At the DFT-r2SCAN level, orthorhombic Mg4In3 (space group Immm, orthorhombic) shows a states at the Fermi level of 0.37 per eV per atom.

According to r2SCAN+rVV10, monoclinic Sr3GaSb3 (space group P21/c, monoclinic) has a band centre from the valence band top (filled shells, Sb 5p) of -1.72 eV.

At the PET-MAD-S 1.6 (machine-learned potential) level, rhombohedral In8NAs7 (space group R3, rhombohedral) (under +1.5% shear between [1-100] and [0001]) shows an energy relative to the unstrained cell of 0.459 meV/atom and a shear stress of 0.419 GPa.

At the HSE06+SOC level, monoclinic Sc4GeTe4 (space group C2/m, monoclinic) shows a undoped carriers of each sign (300 K) of 1.3e+20 per cm³, a undoped carriers of each sign (600 K) of 1.5e+20 per cm³ and a undoped carriers of each sign (900 K) of 1.8e+20 per cm³.

According to DFT-r2SCAN, orthorhombic VCo2Pt6 (space group Fmmm, orthorhombic) has a shear modulus of 101 GPa, a Young's modulus of 266 GPa, a Poisson ratio of 0.32, a density of 17.4 g/cm³, a hydrostatic bulk modulus of 240 GPa and a universal anisotropy index of 0.58.

According to DFT-r2SCAN, monoclinic Ca3Pd2As4 (space group C2/m, monoclinic) has a mean Bader charge (Ca) of 1.45 e, a mean Bader charge (Pd) of -0.68 e and a mean Bader charge (As) of -0.74 e.

According to DFT-HSE06, a Cu-on-Nb antisite defect in orthorhombic CuNbS3 (space group Pnma, orthorhombic) (remark: further charges may be stable) has a transition level above valence band (+1/0) of 0.24 eV, a transition level below conduction band (+1/0) of 0.78 eV, a transition level above valence band (0/-2) of 0.89 eV, a transition level below conduction band (0/-2) of 0.13 eV, a transition level above valence band (-2/-3) of 0.90 eV and a transition level below conduction band (-2/-3) of 0.11 eV.

According to DFT-HSE06, Ir2CoAl3 (space group P4/mmm) has a density of states within about 0.2 eV of the Fermi level of 0.170 states/eV per atom, a spin polarisation near the Fermi level of 31.35 % and a largest spin moment on one atom of 1.128 μB.